Calculated properties

## LaNi2P2 in I4/mmm, (101)-oriented surface, P termination above Ni
DFT-r2SCAN results
work function: 4.5 eV

## DyPdGa2 in Cmcm, (001)-oriented surface, Ga termination above DyPd
DFT-r2SCAN results
work function: 4.0 eV

## Pt4Pd4Zn in I4/mmm, (110)-oriented surface, 17.4 Å thick film
DFT-PBEsol results
work function: 5.3 eV

## η2-CuAl in C2/m, (010)-oriented surface
DFT-r2SCAN results
work function: 4.7 eV